Sr4SnSi2GeO12 (P1, No. 1)
functional: HSE06
remark: doubtful: it includes the strain energy of another functional's geometry
ΔH_mix relative to Sr2SiGeO6 (P21) and Sr2SnSiO6 (P21): 2.846 meV per atom